{"formula": "CsTlIBr", "sg": "R3m", "xc": "r2SCAN+rVV10", "unit cell volume (hexagonal axes, 12 atoms) [Å³]": 533.6}
{"formula": "C8H10P2", "sg": "P21/c", "xc": "r2SCAN+D3(BJ)", "cell volume V (40 atoms) [Å³]": 439.7}
{"formula": "Ge3Hf2SiTa6", "sg": "C2, monoclinic", "xc": "DFT-PBEsol", "cell volume [Å³]": 403.3, "number of formula units Z": 2}
{"formula": "Au11Cu2K3", "sg": "Immm, orthorhombic", "xc": "DFT-r2SCAN", "cell volume V [Å³]": 2008, "number of formula units Z": 6, "volume per atom [Å³]": 20.92}
{"formula": "BiBr3", "sg": "P21/c, monoclinic", "xc": "r2SCAN+rVV10", "unit cell volume (16 atoms) [Å³]": 564.6}
{"formula": "PtV4", "sg": "R-3m, rhombohedral", "xc": "DFT-r2SCAN", "unit-cell volume (hexagonal axes) [Å³]": 202.6, "number of atoms in the cell": 15}
{"formula": "Ca3Te4Y", "sg": "Cmmm, orthorhombic", "xc": "DFT-PBEsol", "unit cell volume (16 atoms) [Å³]": 481.4, "volume per atom [Å³]": 30.09}
{"formula": "ordered Mg0.25Cd0.75Te", "sg": "Fmm2, orthorhombic", "xc": "DFT-PBEsol", "unit cell volume (32 atoms) [Å³]": 1091}